| Formula | Space group | Functional | Remark | Result |
|---|---|---|---|---|
| monoclinic Sr₃ScVO₆ | C2/c | PBE+U | - | unit cell volume 620.8 Å³; number of atoms in the cell 44 |
| Hf2ZrVN4 | Pmmm | SevenNet-l3i5 (machine-learned potential) | - | cell volume (Z = 1) 89.56 Å³ |
| monoclinic VReSe₄ | Cm | rVV10 | - | cell volume V 252.1 Å³; number of formula units Z 2 |
| orthorhombic YAuNi | Imma | LDA | - | volume of the conventional unit cell (Z = 4) 202.3 Å³; volume per atom 16.86 Å³ |
| hexagonal AuZn₃ | P6̄m2 | PBEsol | - | unit-cell volume 60.04 Å³; number of atoms in the cell 4; volume per atom 15.01 Å³ |
| monoclinic CsSbSe₂ | C2/c | r2SCAN+rVV10 | - | unit cell volume (Z = 4) 634.7 Å³ |
| hexagonal SnGe | P6₃/mmc | rev-vdW-DF2 | doubtful: it relaxed to a cell whose proportions differ from the given one's by over 8% | unit cell volume 102.4 Å³; number of formula units Z 2 |
| cubic BAs | F4̄3m | HSE06 | - | unit cell volume 108.6 Å³; number of formula units Z 4; volume per atom 13.58 Å³ |
| monoclinic Sm₂CoGe₂ | C2/m | PBE | - | cell volume 420.0 Å³; number of atoms in the cell 20; volume per atom 21.00 Å³ |
| cubic MgCd | Pm3̄m | r2SCAN+rVV10 | - | unit-cell volume 41.12 Å³; number of atoms in the cell 2 |
| triclinic Ag₂Hg₃S₄ | P1̄ | r2SCAN+rVV10 | - | conventional cell volume (9 atoms) 203.2 Å³ |
| monoclinic Si₂GeO₆ | C2 | PBE | - | cell volume (Z = 2) 245.3 Å³ |